Sr3Ga2As4 (space group C2/c) by r2SCAN+rVV10 → rms displacement along one axis at 0 K (Sr) 0.046 Å, rms displacement along one axis at 0 K (Ga) 0.044 Å, rms displacement along one axis at 0 K (As) 0.043 Å